Within r²SCAN, MgCu2In2 intermetallic [P-3m1, #164] is found to have a 3d-projected local density of states at the Fermi level per eV per copper atom of 0.042, a 5s-projected local density of states at the Fermi level per eV per indium atom of 0.024 and a 5p-projected local density of states at the Fermi level per eV per indium atom of 0.27.
Ca6Pb2N [Fm-3m] was studied in r²SCAN, where its 3d-projected local density of states at the Fermi level per eV per calcium atom equals 0.001, its 6s-projected local density of states at the Fermi level per eV per lead atom equals 0.00, its 6p-projected local density of states at the Fermi level per eV per lead atom equals 0.008 and its 2p-projected local density of states at the Fermi level per eV per nitrogen atom equals 0.00.
Within r²SCAN, YCuBN [P4/nmm, #129] is found to have a 4d-projected local density of states at the Fermi level per eV per yttrium atom of 0.34, a 3d-projected local density of states at the Fermi level per eV per copper atom of 0.16, a 2p-projected local density of states at the Fermi level per eV per boron atom of 0.35 and a 2p-projected local density of states at the Fermi level per eV per nitrogen atom of 0.16.
TlMn3(CO3)4 [R32, #155] was studied in r2SCAN+U, where its 6s-projected local density of states at the Fermi level per eV per thallium atom equals 0.058, its 6p-projected local density of states at the Fermi level per eV per thallium atom equals 0.001, its 3d-projected local density of states at the Fermi level per eV per manganese atom equals 0.12, its 2p-projected local density of states at the Fermi level per eV per carbon atom equals 0.003 and its 2p-projected local density of states at the Fermi level per eV per oxygen atom equals 0.042.
strontium cobalt nickel phosphide (Sr3Co2Ni4P6) [Immm, #71] was studied in r²SCAN, where its 4d-projected local density of states at the Fermi level per eV per strontium atom equals 0.35, its 3d-projected local density of states at the Fermi level per eV per cobalt atom equals 0.93, its 3d-projected local density of states at the Fermi level per eV per nickel atom equals 0.68 and its 3p-projected local density of states at the Fermi level per eV per phosphorus atom equals 0.44.
Within r²SCAN, titanium tantalum boride (TiTaB4) [I-4m2, #119] is found to have a 3d-projected local density of states at the Fermi level per eV per titanium atom of 0.59, a 5d-projected local density of states at the Fermi level per eV per tantalum atom of 0.38 and a 2p-projected local density of states at the Fermi level per eV per boron atom of 0.069.
Within r²SCAN, scandium gallium oxide (Sc4Ga2O) [I4/mmm, #139] is found to have a 3d-projected local density of states at the Fermi level per eV per scandium atom of 0.31, a 4s-projected local density of states at the Fermi level per eV per gallium atom of 0.006, a 4p-projected local density of states at the Fermi level per eV per gallium atom of 0.075 and a 2p-projected local density of states at the Fermi level per eV per oxygen atom of 0.009.
TaMo [Pm-3m] was studied in r²SCAN, where its 5d-projected local density of states at the Fermi level per eV per tantalum atom equals 0.36 and its 4d-projected local density of states at the Fermi level per eV per molybdenum atom equals 0.56.
ScNiSn2 intermetallic [Cmcm, #63] was studied in r²SCAN, where its 3d-projected local density of states at the Fermi level per eV per scandium atom equals 0.79, its 3d-projected local density of states at the Fermi level per eV per nickel atom equals 0.38, its 5s-projected local density of states at the Fermi level per eV per tin atom equals 0.038 and its 5p-projected local density of states at the Fermi level per eV per tin atom equals 0.20.
Hf2Co2Pt2ZnAl [P-4m2, #115] was studied in r²SCAN, where its 5d-projected local density of states at the Fermi level per eV per hafnium atom equals 0.43, its 3d-projected local density of states at the Fermi level per eV per cobalt atom equals 0.22, its 5d-projected local density of states at the Fermi level per eV per platinum atom equals 0.14, its 3d-projected local density of states at the Fermi level per eV per zinc atom equals 0.007 and its 3p-projected local density of states at the Fermi level per eV per aluminum atom equals 0.18.
Within r²SCAN, thallium cobalt chromium selenide (Tl2CoCr2Se6) [C2/m, #12] is found to have a 6s-projected local density of states at the Fermi level per eV per thallium atom of 0.091, a 6p-projected local density of states at the Fermi level per eV per thallium atom of 0.029, a 3d-projected local density of states at the Fermi level per eV per cobalt atom of 0.42, a 3d-projected local density of states at the Fermi level per eV per chromium atom of 0.17 and a 4p-projected local density of states at the Fermi level per eV per selenium atom of 0.40.
ThNiCd intermetallic [Cmcm, #63] was studied in r²SCAN, where its 6d-projected local density of states at the Fermi level per eV per thorium atom equals 0.62, its 5f-projected local density of states at the Fermi level per eV per thorium atom equals 0.21, its 3d-projected local density of states at the Fermi level per eV per nickel atom equals 0.21 and its 4d-projected local density of states at the Fermi level per eV per cadmium atom equals 0.006.
ScRuPdGa [F-43m] was studied in r²SCAN, where its 3d-projected local density of states at the Fermi level per eV per scandium atom equals 0.18, its 4d-projected local density of states at the Fermi level per eV per ruthenium atom equals 0.26, its 4d-projected local density of states at the Fermi level per eV per palladium atom equals 0.13, its 4s-projected local density of states at the Fermi level per eV per gallium atom equals 0.004 and its 4p-projected local density of states at the Fermi level per eV per gallium atom equals 0.15.
Within r²SCAN, CaPt5Sb2 [Immm] is found to have a 3d-projected local density of states at the Fermi level per eV per calcium atom of 0.25, a 5d-projected local density of states at the Fermi level per eV per platinum atom of 0.68, a 5s-projected local density of states at the Fermi level per eV per antimony atom of 0.074 and a 5p-projected local density of states at the Fermi level per eV per antimony atom of 0.64.
Within r²SCAN, gadolinium iridium boride (GdIr3B2) [P6/mmm, #191] is found to have a 5d-projected local density of states at the Fermi level per eV per gadolinium atom of 0.21, a 4f-projected local density of states at the Fermi level per eV per gadolinium atom of 0.018, a 5d-projected local density of states at the Fermi level per eV per iridium atom of 0.14 and a 2p-projected local density of states at the Fermi level per eV per boron atom of 0.052.
Within r²SCAN, HoNi4Cd [F-43m] is found to have a 5d-projected local density of states at the Fermi level per eV per holmium atom of 0.17, a 3d-projected local density of states at the Fermi level per eV per nickel atom of 0.63 and a 4d-projected local density of states at the Fermi level per eV per cadmium atom of 0.004.
calcium bismuth titanium oxide (CaBiTiO5) [P2_1/c, #14] was studied in r²SCAN, where its 3d-projected local density of states at the Fermi level per eV per calcium atom equals 0.016, its 6s-projected local density of states at the Fermi level per eV per bismuth atom equals 0.27, its 6p-projected local density of states at the Fermi level per eV per bismuth atom equals 0.022, its 3d-projected local density of states at the Fermi level per eV per titanium atom equals 0.12 and its 2p-projected local density of states at the Fermi level per eV per oxygen atom equals 0.15.
Within r²SCAN, Pr4C2Cl5 [Immm, #71] is found to have a 5d-projected local density of states at the Fermi level per eV per praseodymium atom of 0.41, a 2p-projected local density of states at the Fermi level per eV per carbon atom of 0.052 and a 3p-projected local density of states at the Fermi level per eV per chlorine atom of 0.029.
Ti3Pt2Zn intermetallic [Pmma, #51] was studied in r²SCAN, where its 3d-projected local density of states at the Fermi level per eV per titanium atom equals 0.59, its 5d-projected local density of states at the Fermi level per eV per platinum atom equals 0.17 and its 3d-projected local density of states at the Fermi level per eV per zinc atom equals 0.010.
Y4PdZn2Al [R-3m] was studied in r²SCAN, where its 4d-projected local density of states at the Fermi level per eV per yttrium atom equals 0.76, its 4d-projected local density of states at the Fermi level per eV per palladium atom equals 0.17, its 3d-projected local density of states at the Fermi level per eV per zinc atom equals 0.012 and its 3p-projected local density of states at the Fermi level per eV per aluminum atom equals 0.33.
Within r²SCAN, Ca8Au2Ga intermetallic [Cm, #8] is found to have a 3d-projected local density of states at the Fermi level per eV per calcium atom of 0.44, a 5d-projected local density of states at the Fermi level per eV per gold atom of 0.026, a 4s-projected local density of states at the Fermi level per eV per gallium atom of 0.017 and a 4p-projected local density of states at the Fermi level per eV per gallium atom of 0.73.
ZrTiCSe [P-6m2, #187] was studied in r²SCAN, where its 4d-projected local density of states at the Fermi level per eV per zirconium atom equals 0.30, its 3d-projected local density of states at the Fermi level per eV per titanium atom equals 0.54, its 2p-projected local density of states at the Fermi level per eV per carbon atom equals 0.026 and its 4p-projected local density of states at the Fermi level per eV per selenium atom equals 0.027.
lithium nickel silicide (LiNi6Si6) [P6/mmm, #191] was studied in r²SCAN, where its 3d-projected local density of states at the Fermi level per eV per nickel atom equals 0.26 and its 3p-projected local density of states at the Fermi level per eV per silicon atom equals 0.16.
Within r2SCAN+rVV10, tantalum disulphide (TaS2) [R-3m, #166] is found to have a 5d-projected local density of states at the Fermi level per eV per tantalum atom of 0.97 and a 3p-projected local density of states at the Fermi level per eV per sulfur atom of 0.17.
Within r²SCAN, ScPt2Ga intermetallic [P6_3/mmc, #194] is found to have a 3d-projected local density of states at the Fermi level per eV per scandium atom of 0.75, a 5d-projected local density of states at the Fermi level per eV per platinum atom of 0.22, a 4s-projected local density of states at the Fermi level per eV per gallium atom of 0.039 and a 4p-projected local density of states at the Fermi level per eV per gallium atom of 0.76.
Within r²SCAN, HfCrSi2 [Pbam] is found to have a 5d-projected local density of states at the Fermi level per eV per hafnium atom of 0.43, a 3d-projected local density of states at the Fermi level per eV per chromium atom of 0.90 and a 3p-projected local density of states at the Fermi level per eV per silicon atom of 0.11.
Ce3Al intermetallic [Pm-3m, #221] was studied in r²SCAN, where its 5d-projected local density of states at the Fermi level per eV per cerium atom equals 0.57, its 4f-projected local density of states at the Fermi level per eV per cerium atom equals 1.44 and its 3p-projected local density of states at the Fermi level per eV per aluminum atom equals 0.24.
Y8P3OSe4 [R-3m, #166] was studied in r²SCAN, where its 4d-projected local density of states at the Fermi level per eV per yttrium atom equals 0.51, its 3p-projected local density of states at the Fermi level per eV per phosphorus atom equals 0.057, its 2p-projected local density of states at the Fermi level per eV per oxygen atom equals 0.054 and its 4p-projected local density of states at the Fermi level per eV per selenium atom equals 0.066.
CaMgRhIn3 intermetallic [Pmma, #51] was studied in r²SCAN, where its 3d-projected local density of states at the Fermi level per eV per calcium atom equals 0.27, its 4d-projected local density of states at the Fermi level per eV per rhodium atom equals 0.35, its 5s-projected local density of states at the Fermi level per eV per indium atom equals 0.036 and its 5p-projected local density of states at the Fermi level per eV per indium atom equals 0.41.
TiCu4Zn5 intermetallic [P4/mmm, #123] was studied in r²SCAN, where its 3d-projected local density of states at the Fermi level per eV per titanium atom equals 0.97, its 3d-projected local density of states at the Fermi level per eV per copper atom equals 0.070 and its 3d-projected local density of states at the Fermi level per eV per zinc atom equals 0.009.
calcium rhodium palladium arsenide (Ca2Rh3PdAs4) [P-4m2, #115] was studied in r²SCAN, where its 3d-projected local density of states at the Fermi level per eV per calcium atom equals 0.31, its 4d-projected local density of states at the Fermi level per eV per rhodium atom equals 0.80, its 4d-projected local density of states at the Fermi level per eV per palladium atom equals 0.45, its 4s-projected local density of states at the Fermi level per eV per arsenic atom equals 0.069 and its 4p-projected local density of states at the Fermi level per eV per arsenic atom equals 0.42.
La5Ni2Ag [I4/mcm] was studied in r²SCAN, where its 5d-projected local density of states at the Fermi level per eV per lanthanum atom equals 1.04, its 4f-projected local density of states at the Fermi level per eV per lanthanum atom equals 0.11, its 3d-projected local density of states at the Fermi level per eV per nickel atom equals 0.31 and its 4d-projected local density of states at the Fermi level per eV per silver atom equals 0.056.